Calculated properties

[DFT (r2SCAN)] GdMgPd (P-62m): volume of the conventional unit cell = 198.2 Å³, number of atoms in the cell = 9
[DFT-PBEsol] monoclinic B1 Co2 Zn1 (P2_1/m): cell volume V = 77.67 Å³, number of formula units Z = 2
[DFT-PBEsol] orthorhombic La1 Mn1 Pt1 (Pnma): cell volume V (12 atoms) = 250.8 Å³, volume per atom = 20.90 Å³
[DFT-PBE] rhombohedral Co1 Ni1 Si4 (R-3m): cell volume (hexagonal axes) = 234.1 Å³, number of atoms in the cell = 18
[EAM (force field)] monoclinic Au5 Ta1 (C2/m) (remark: doubtful: it relaxed to a cell whose proportions differ from the given one's by over 8%): unit cell volume (12 atoms) = 209.4 Å³, volume per atom = 17.45 Å³
[DFT (r2SCAN)] monoclinic Ca4 F4 S1 Te1 (C2/m): unit cell volume = 393.9 Å³, number of atoms in the cell = 20
[DFT (r2SCAN)] orthorhombic Au2 Si1 (Cmcm): unit-cell volume = 233.6 Å³, number of formula units Z = 4, volume per atom = 19.47 Å³
[DFT (r2SCAN)] orthorhombic Mg1 O2 Zn1 (Pmn2_1): unit cell volume = 94.44 Å³, number of formula units Z = 2